At the r²SCAN+U level, the (001) face of triclinic CeB$_{2}$O$_{4}$Cl (P$\bar{1}$, triclinic) (Cl-terminated, with Ce beneath) shows a m$_{loc}$ of the uppermost Ce sites of 0.95 Bohr magnetons.
According to DFT (r2SCAN), the (10$\bar{1}$1) face of hcp gadolinium metal (Gd-terminated, with Gd beneath) has a m$_{loc}$ of the uppermost Gd sites of 7.78 Bohr magnetons.
At the DFT (r2SCAN) level, the (010) face of monoclinic gadolinium pyrosilicate (P2$_{1}$/c, monoclinic) (terminated by O (out of GdO), with a half layer of O, a half layer of O, Si, O, Gd (out of GdO) and GdSiO beneath) shows a m$_{loc}$ of the uppermost Gd sites of 6.83 Bohr magnetons.
At the r²SCAN+rVV10 level, the (010) surface of LaYbSe3 (Cmcm) (ending in half a plane of La over 2 Se) shows a m$_{loc}$ of the uppermost Yb sites of 0.60 Bohr magnetons.
According to r²SCAN+U, the (010) face of kotoite-type manganese orthoborate (O-terminated, with B, 2 O and 3 Mn beneath) has a m$_{loc}$ of the uppermost Mn sites of 4.08 Bohr magnetons.
According to DFT (r2SCAN), the (113) face of orthorhombic TiNb$_{4}$ (Fmmm, orthorhombic) (Nb-terminated, with Nb and Ti beneath) has a m$_{loc}$ of the uppermost Ti sites of 0.92 Bohr magnetons.
At the DFT (r2SCAN) level, the (111) face of C15 GdIr$_{2}$ (terminated by a half layer of Ir, with Gd beneath) shows a m$_{loc}$ of the uppermost Gd sites of 7.11 Bohr magnetons.
According to r²SCAN+rVV10, the (001) face of monoclinic Gd(NO$_{3}$)(OH)$_{2}$ (P2$_{1}$, monoclinic) (terminated by O (out of NO$_{2}$), with NO (out of NO$_{2}$) and O beneath) has a m$_{loc}$ of the uppermost Gd sites of 6.89 Bohr magnetons.